CrMnO4 (P2_1/c) by r²SCAN+U => net moment 5.00 μB per formula unit
TaUFrO6 (Pnma) by r2SCAN => net moment 0.00 μB per formula unit